DFT results

Q: What does DFT-r2SCAN give for Yb2CdPb (Fm-3m)?
A: The L* is 79, the a* coordinate in CIELAB color space is 4, the CIELAB yellow-blue coordinate b* is -7 and the chroma (C*_ab) is 8.

Task: estimate the DFT-r2SCAN result for orthorhombic V6W5Ge (Immm).
Answer: L* 79, a* coordinate in CIELAB color space 2, CIELAB yellow-blue coordinate b* 2 and chroma (C*_ab) 3

Q: What does r2SCAN+rVV10 give for orthorhombic YBi5 (Cmmm)?
A: The L* is 88, the a* coordinate in CIELAB color space is 0.00, the CIELAB yellow-blue coordinate b* is 3 and the chroma (C*_ab) is 3.

Q: What does DFT-r2SCAN give for monoclinic Pt2RhSi (C2/m)?
A: The L* is 80, the a* coordinate in CIELAB color space is 0.00, the CIELAB yellow-blue coordinate b* is 1 and the chroma (C*_ab) is 1.